First-principles data

Crystal & Space group & Case & Theory & Remark & Energy of the lowest-lying plasmon mode for the most conducting or the mean polarization [eV] \\
\hline
La$_{2}$NiP$_{2}$ & P6$_{3}$/mmc, #194 & wavelength: 633, thickness: 10 & PBEsol, for the best-conducting or the mean polarisation & above a zero of ε1 at 0.51 eV that is too damped to count & 14.42 \\
Sr$_{2}$NiIr$_{2}$ & Immm, #71 & - & r2SCAN, for the best-conducting or the mean polarisation & - & 9.20 \\
LaInO & P4/nmm, #129 & - & r2SCAN, for the best-conducting or the mean polarisation & above a zero of ε1 at 5.01 eV that is too damped to count & 12.76 \\